DFT results

Calculations on NaSnN (space group P3m1, no. 156) with r2SCAN+rVV10 yield a net magnetic moment of 0.00 μB per formula unit.

With DFT-PBEsol, we obtain for Co8B3C (space group P422, no. 89) (remark: another spin order may be lower) a net magnetic moment of 7.04 μB per formula unit.

Calculations on K3Li3P2 (space group R-3m, no. 166) with DFT-r2SCAN yield a net magnetic moment of 0.00 μB per formula unit.

With DFT-r2SCAN, we obtain for Cs3Rb2UO6 (space group C2/m, no. 12) a net magnetic moment of 1.00 μB per formula unit.